Computed values

When β-lead monoxide [Pbcm] is calculated with vdW-DF3-opt2, the unit cell volume is 157.1 Å³, the number of formula units Z is 4 and the volume per atom is 19.64 Å³.
We ran DFT (PBEsol) on TiNbO4 [I-4m2] and found that its volume of the conventional unit cell is 145.6 Å³ and its number of formula units Z is 2.
We ran DFT (PBEsol) on Cu3Se2 [R32] and found that its unit cell volume (hexagonal axes, 15 atoms) is 242.8 Å³.
When Mn2Pt6Ni [Fmmm] is calculated with DFT (PBEsol) (remark: not the ground state), the volume of the unit cell (Z = 4) is 504.0 Å³.